First-principles data

| formula | symmetry | functional | result |
|---|---|---|---|
| AlTe | R3m | r2SCAN | volume of the conventional unit cell (hexagonal axes, 12 atoms) 392.5 Å³ |
| α-palladous chloride | - | r2SCAN+rVV10 | unit cell volume (Z = 2) 134.6 Å³ |
| Cu2Y3 | Cmmm, #65 | HSE06 | cell volume (10 atoms) 246.2 Å³ |
| chalcopyrite BCuSe2 | - | LDA | cell volume (16 atoms) 259.4 Å³; volume per atom 16.21 Å³ |
| Al16MnVW6Zn8 | P2/m, #10 | r2SCAN+rVV10 | unit-cell volume 461.4 Å³; number of atoms in the cell 32 |
| InGaO2 | P21/m | r2SCAN | volume of the conventional unit cell 1009 Å³; number of atoms in the cell 72 |
| Rb2SnI6 | Fm-3m | BLYP | volume of the unit cell 1883 Å³; number of formula units Z 4 |
| C3Lu3Zr | I4132, #214 | r2SCAN | conventional cell volume (56 atoms) 926.8 Å³ |
| AgIrPt2 | Pmmm, #47 | vdW-DF3-opt2 | unit cell volume 61.67 Å³; number of atoms in the cell 4; volume per atom 15.42 Å³ |
| Rb3NdSb2O6 | P-3m1 | r2SCAN | conventional cell volume 253.0 Å³; number of formula units Z 1 |
| Ge7Ru3 | Im-3m, #229 | r2SCAN | cell volume 653.6 Å³; number of formula units Z 4 |
| BaTa2O6 (barium metatantalate) | P-31m, #162 | r2SCAN | unit cell volume (9 atoms) 140.8 Å³; volume per atom 15.65 Å³ |
| O13P3Sn3 | P21/m, #11 | r2SCAN | unit cell volume 542.3 Å³; number of atoms in the cell 38 |
| InTe | P63/mmc | LDA | unit cell volume 267.5 Å³; number of formula units Z 4 |
| NaSbOCl4 | C2/m | LDA | unit cell volume 296.1 Å³; number of atoms in the cell 14; volume per atom 21.15 Å³ |
| Cr3NiP4 | Pm, #6 | PET-OMat-S (machine-learned potential) | unit cell volume 98.02 Å³; number of atoms in the cell 8; volume per atom 12.25 Å³ |
| LuCeSn6 | P4/mmm | PBE | unit cell volume 208.9 Å³; number of atoms in the cell 8; volume per atom 26.12 Å³ |
| Ga2BiTe | I41/amd | r2SCAN+rVV10 | unit cell volume (Z = 4) 403.8 Å³ |
| Ca2CdRh2 | Immm, #71 | r2SCAN | conventional cell volume (10 atoms) 215.4 Å³ |
| Ca3Se8Sr | P2, #3 | HSE06 | conventional cell volume (12 atoms) 322.8 Å³ |
| V2O5 | P4/nmm | r2SCAN+rVV10 | unit cell volume (Z = 2) 175.4 Å³ |
| PdAu2Se | Cmcm | r2SCAN | cell volume 296.4 Å³; number of formula units Z 4 |
| C2H4N4 | P21/c | r2SCAN+D3(BJ) | cell volume (Z = 4) 406.3 Å³ |
| Lu2NbO8Ta | Immm, #71 | r2SCAN | unit-cell volume 308.4 Å³; number of formula units Z 2; volume per atom 12.85 Å³ |